DFT results

Crystal  Space group  Method  Calculated E_gap [eV]
FeSb2O4  P4_2/m  HSE06  1.45
TaBa2O3N  Cmcm  HSE06  1.98